1. Cr1 Ti1 W1 (I4mm): DFT (r2SCAN) spectral reflectance R(λ) at 450 nm 58 %, spectral reflectance R(λ) at 550 nm 58 %, spectral reflectance R(λ) at 633 nm 60 %, spectral reflectance R(λ) at 650 nm 60 %
2. LaNiPtSb2 (P4/nmm): DFT (r2SCAN) spectral reflectance R(λ) at 450 nm 45 %, spectral reflectance R(λ) at 550 nm 48 %, spectral reflectance R(λ) at 633 nm 52 %, spectral reflectance R(λ) at 650 nm 53 %